Calculated properties

1. Zn₂SiS₄ (Pc): GGA-PBE ρ_calc 3.27 g cm⁻³, ΔE vs. competing phases 40 meV atom⁻¹, crystal binding energy relative to isolated atoms 3.44 eV atom⁻¹
2. CoRhAl2 (Fm-3m): GGA-PBEsol magnetization M 0.00 μB per atom
3. Na3CH2Cl3 (Cmme): r²SCAN magnetization M 0.00 μB per atom
4. MgZn₃Te₄ (I4̄2m): GGA-PBEsol electron effective mass 0.11 m0
5. HgI2-type zinc(II) chloride: r2SCAN+D4 (remark: without LO-TO splitting) maximum zone-center phonon frequency (no LO-TO splitting) 315 cm-1
6. digallium tetrabromide (GaBr₂) (Pnna): HSE calculated smallest direct band-gap energy Eg,dir 3.72 eV
7. rock-salt PbTe (Fm-3m), As substituting for Te, 1 in 16: GGA-PBE (remark: doubtful) substitutional energy 1.27 eV
8. Rb3Ni6S8 (Amm2): r2SCAN+rVV10 calculated bandgap 0.00 eV
9. CrNiPt (Imm2): r²SCAN formation enthalpy -0.21 eV atom⁻¹
10. potassium iodide (KI) (Fm3̄m): GGA-PBEsol K0 12 GPa; vs observed: bulk modulus = 12.2 GPa (adiabatic)
11. CaSn₃ (Pm3̄m): PBEsol with the coupling to phonons γ 3.45 mJ/(mol K²)
12. Rb2MnH5 (P4/mmm): r²SCAN ρ_calc 2.62 g cm⁻³, crystal binding energy relative to isolated atoms 2.25 eV atom⁻¹